* InCo2P (Pmmn): r2SCAN conventional cell volume (8 atoms) 110.7 Å³
* Ca2Ni3PdGe2P2 (C2): PET-OMat-S (machine-learned potential) unit cell volume (Z = 2) 323.8 Å³, volume per atom 16.19 Å³
* Fe2MoCrTi4 (P4/mmm): PBEsol cell volume (8 atoms) 107.3 Å³, volume per atom 13.42 Å³
* Si2S3 (R-3m): r²SCAN+rVV10 unit-cell volume (hexagonal axes, Z = 3) 260.4 Å³, volume per atom 17.36 Å³
* MnTe (P63/mmc): MACE-MPA-0 (machine-learned potential) volume of the conventional unit cell 95.69 Å³, number of formula units Z 2
* Ga3AlAsSbP2 (Pmm2): r2SCAN volume of the unit cell 183.1 Å³, number of formula units Z 1
* La2CaSiO6 (R-3): LAK unit-cell volume (hexagonal axes, Z = 3) 380.8 Å³, volume per atom 12.69 Å³
* PdPt2Cr (P4/mmm): HSE06 unit cell volume (Z = 1) 59.43 Å³
* ordered Sn0.5Ge0.5Se0.125Te0.875 (Cm): r2SCAN unit cell volume (32 atoms) 969.0 Å³
* SnCdS2 (Amm2): LDA unit-cell volume (Z = 2) 170.5 Å³
* Ba4Cd2As3P (Cm): PBEsol unit cell volume 625.5 Å³, number of formula units Z 2
* GaCu2AgTe4 (Amm2): MACE-MPA-0 (machine-learned potential) volume of the unit cell 459.1 Å³, number of formula units Z 2, volume per atom 28.70 Å³
* Zn3AuCu2 (P4/mmm): rSCAN unit cell volume 81.44 Å³, number of formula units Z 1, volume per atom 13.57 Å³
* Hg3Re2O8 (P-1): r²SCAN+rVV10 volume of the unit cell 232.4 Å³, number of atoms in the cell 13
* Bi3YO6 (R-3): r2SCAN volume of the conventional unit cell (hexagonal axes, 60 atoms) 1039 Å³
* Al2GaScO6 (Cm): MACE-MPA-0 (machine-learned potential) volume of the conventional unit cell (Z = 2) 217.3 Å³
* TiNa2O3 (C2/m): HSE06 unit cell volume (Z = 4) 262.1 Å³
* MoNb2N3 (P-6m2): SevenNet-l3i5 (machine-learned potential) unit cell volume (12 atoms) 128.0 Å³
* TiHfN2 (P-6m2): PBE cell volume 42.76 Å³, number of formula units Z 1
* YMgPt2Sb2 (P-4m2): TM unit cell volume (Z = 1) 132.0 Å³
* In4GdMg8 (C2/m): PBE+U unit cell volume (26 atoms) 620.4 Å³
* IrBaO5 (P-1): r²SCAN+D3(BJ) unit cell volume 190.4 Å³, number of atoms in the cell 14, volume per atom 13.60 Å³
* AuGaSTe (Fmmm): r2SCAN volume of the conventional unit cell 722.5 Å³, number of formula units Z 8
* ScNi2TaO6 (R3): CAM-B3LYP unit cell volume (hexagonal axes, 30 atoms) 326.0 Å³